crystal & space group & case & method & remark & result \\
\hline
amorphous Zn75Sn16Ge9 oxide & - & - & r2SCAN+rVV10 & a learned potential made the glass & phonon heat capacity C$_{v}$(500 K) in the harmonic approximation 0.538 kJ/(kg K); phonon heat capacity C$_{v}$(600 K) in the harmonic approximation 0.553 kJ/(kg K) \\
cubic KAlO$_{2}$ & - & - & DFT (r2SCAN) & - & bulk modulus B$_{0}$ 100 GPa \\
Cu14AuGe & Amm2 & - & DFT (r2SCAN) & - & theoretical E$_{g}$ 0.00 eV \\
Mn7GeN2 & P4/mmm & - & DFT (r2SCAN) & - & real part of the dielectric function at 633 nm 2.0; imaginary permittivity ε″ at 633 nm 17 \\
SrPd$_{5}$ intermetallic & P6/mmm & - & DFT (r2SCAN) & - & electric field gradient V$_{zz}$ at Sr 5.07 ×10²¹ V/m²; strontium electric field gradient (EFG) asymmetry parameter 0.00; magnitude of e²qQ/h at the Sr site 37.4 MHz; position of the highest-frequency peak in the strontium NQR spectrum 6.24 MHz \\
Ca$_{2}$W$_{3}$O$_{8}$ (calcium tungsten oxide) & Cm & - & r2SCAN+U shifted to the HSE06 gap & - & theoretical absorption onset relative to the band gap 0.33 eV; direct optical absorption onset E$_{onset}$ at 10 μm⁻¹ 2.44 eV; absorption coefficient at 589 nm from direct transitions 0.00 per μm; maximum theoretical PV efficiency for a 0.5-micrometer-thick absorber (direct absorption only) 13.0 % \\
Mg1 Na2 S4 Te1 & Imma & - & hybrid DFT (HSE06) & - & theoretical E$_{g}$ 1.09 eV \\
PtAu3 & Pmm2 & - & hybrid DFT (HSE06) & - & near-Fermi-level density of states (DOS, window half-width ≈ 0.2 eV) 0.302 states/eV per atom; mean carrier speed at the Fermi energy 9.712 10⁵ m/s \\
Ag2GaSbSe4 & I-4 & - & DFT (r2SCAN) & - & refractive index for light polarized perpendicular to the c axis 3.021; refractive index for polarisation parallel to the c-axis 3.108 \\
W2MoVTe8 & P3m1 & - & rev-vdW-DF2 & - & average volume per atom 25.3 Å³ per atom \\
FePt3 & P4/mmm & Ga substituting for Pt (site 2 of 2), 1 in 24 & DFT (r2SCAN) & - & cell length a 3.914 Å; cell parameter along the c axis 3.818 Å; average of the 12 shortest interatomic distances from the doping site 2.733 Å; volume change per atom -0.181 % \\
SrCaS2 & P4/mmm & - & r2SCAN+rVV10 & - & average Bader charge of Sr 1.50 e; average Bader charge of Ca 1.54 e; average Bader charge of S -1.52 e \\